{"formula": "Cs3CeBi2Se6", "sg": "C2/m, monoclinic", "xc": "r2SCAN+rVV10", "energy above the hull (EAH) [meV atom⁻¹]": 0.0, "cohesive energy [eV per atom]": 3.62, "volumetric mass density [g cm⁻³]": 5.82, "formation energy with SOC [eV per atom]": -1.245}
{"formula": "Ti4GaSi", "sg": "P4/mcc, tetragonal", "xc": "r²SCAN", "lightness in the CIE L*a*b* color space": 78, "a* coordinate in CIELAB color space": 1, "b*": 4, "C* (CIELAB color)": 4}
{"formula": "Ba2Au4Zn3Ga", "sg": "P-4m2, tetragonal", "xc": "r²SCAN", "computed band gap with SOC [eV]": 0.00}
{"formula": "SrZn4Sn3", "sg": "P4/mmm, tetragonal", "xc": "r²SCAN", "N_4d(EF) of Sr in states/(eV·Sr atom)": 0.22, "N_3d(EF) of Zn in states/(eV·Zn atom)": 0.011, "N_5s(EF) of Sn in states/(eV·Sn atom)": 0.034, "N_5p(EF) of Sn in states/(eV·Sn atom)": 0.46}